Al5Pt2Rh3 [P4/mmm, no. 123] | MACE-MPA-0 (machine-learned potential) | unit-cell volume (10 atoms) 139.5 Å³ | volume per atom 13.95 Å³
AuCoCu [P3m1, no. 156] | PBEsol | unit-cell volume 39.96 Å³ | number of atoms in the cell 3 | volume per atom 13.32 Å³
Al2WZn [Fmmm, no. 69] | PET-OMat-S (machine-learned potential) | unit-cell volume (Z = 4) 239.0 Å³ | volume per atom 14.94 Å³
NaAlSe2 [C2/c] | LDA (remark: doubtful: it relaxed to a cell whose proportions differ from the given one's by over 8%) | unit-cell volume 361.7 Å³ | number of formula units Z 4
pyrochlore lutetium hafnate [Fd-3m, no. 227] | PBEsol | unit-cell volume 1101 Å³ | number of formula units Z 8
Pd3Ta [Pmmn, no. 59] | MS1 | unit-cell volume (Z = 2) 119.9 Å³
Cu2CoSiSe2Te2 [C2] | r2SCAN+rVV10 (remark: not the ground state) | unit-cell volume 367.2 Å³ | number of formula units Z 2 | volume per atom 22.95 Å³
Ce2ThB6C3 [R-3m] | r²SCAN | unit-cell volume (hexagonal axes, Z = 3) 431.3 Å³
MnZn [Pm-3m] | r²SCAN (remark: doubtful) | unit-cell volume (2 atoms) 28.87 Å³
HfNbTa [Cm, no. 8] | r²SCAN | unit-cell volume 115.5 Å³ | number of formula units Z 2 | volume per atom 19.26 Å³
NbSSe3W [P3m1, no. 156] | rVV10 | unit-cell volume 128.5 Å³ | number of formula units Z 1 | volume per atom 21.41 Å³
GaNiO3 [R-3, no. 148] | PBEsol | unit-cell volume (hexagonal axes, 30 atoms) 279.8 Å³
Se4Ti3 [C2/m, no. 12] | PET-OMat-S (machine-learned potential) | unit-cell volume 277.6 Å³ | number of atoms in the cell 14
GaO5ScZn2 [R3m, no. 160] | HSE06 | unit-cell volume (hexagonal axes, 27 atoms) 308.9 Å³
zinc monoselenide [P-3m1, no. 164] | r2SCAN+rVV10 | unit-cell volume (Z = 26) 1445 Å³
GeSi7 [R3m] | r²SCAN | unit-cell volume (hexagonal axes, 24 atoms) 489.7 Å³
Ca4CoO5 [C2/m, no. 12] | r2SCAN+U+rVV10 | unit-cell volume (Z = 2) 255.2 Å³
CaCu2O4 [I41/amd, no. 141] | r²SCAN | unit-cell volume 348.3 Å³ | number of formula units Z 4
CaGaLiNi [R3m, no. 160] | r²SCAN | unit-cell volume (hexagonal axes) 224.5 Å³ | number of atoms in the cell 12 | volume per atom 18.71 Å³
Ga6NaPd [P4/mmm, no. 123] | MACE-MPA-0 (machine-learned potential) | unit-cell volume (8 atoms) 159.2 Å³
barium copper sulfide fluoride [P4/nmm, no. 129] | WC | unit-cell volume (Z = 2) 146.2 Å³
C4F12S2 [P21/c, no. 14] | r2SCAN+rVV10 | unit-cell volume (36 atoms) 438.8 Å³
B19 TiPt [Pmma] | MACE-MPA-0 (machine-learned potential) | unit-cell volume 62.54 Å³ | number of formula units Z 2 | volume per atom 15.64 Å³
Cu2FI [P3m1, no. 156] | PBEsol | unit-cell volume 73.96 Å³ | number of formula units Z 1
Ho2MgNi2 [P4/mbm, no. 127] | r²SCAN | unit-cell volume (Z = 2) 195.8 Å³
BPd5 [I4/mmm, no. 139] | r2SCAN+rVV10 | unit-cell volume (Z = 2) 166.5 Å³
Al6CuRu2 [Immm, no. 71] | r2SCAN+rVV10 | unit-cell volume (Z = 2) 294.3 Å³
GeSiTi2 [Cmmm, no. 65] | PBEsol | unit-cell volume 118.8 Å³ | number of formula units Z 2
AsBiRh2Ti2 [P-4m2, no. 115] | r2SCAN+D3(BJ) | unit-cell volume 108.9 Å³ | number of atoms in the cell 6 | volume per atom 18.15 Å³
Ba6Cu3Y [P-3m1, no. 164] | r²SCAN | unit-cell volume 878.4 Å³ | number of formula units Z 2 | volume per atom 43.92 Å³
Hf2MoSe3Te3 [P3m1, no. 156] | r2SCAN+rVV10 | unit-cell volume (Z = 1) 234.5 Å³
CsF6InPb2 [R3, no. 146] | PBEsol | unit-cell volume (hexagonal axes, Z = 3) 612.7 Å³ | volume per atom 20.42 Å³